First-principles data

formula  space group  theory  result
cubic Laves phase LaIr2  -  HSE06 hybrid DFT  volume of the conventional unit cell 451.0 Å³; number of formula units Z 8; volume per atom 18.79 Å³
Sc4AsSe3  No. 65  GGA-PBEsol  volume of the conventional unit cell (Z = 2) 317.0 Å³; volume per atom 19.81 Å³
ZnCN2  No. 166  GGA-PBEsol  volume of the conventional unit cell (hexagonal axes, 12 atoms) 125.7 Å³
Nb3Cr2Mo3  No. 71  HSE06 hybrid DFT  volume of the conventional unit cell 244.1 Å³; number of formula units Z 2; volume per atom 15.26 Å³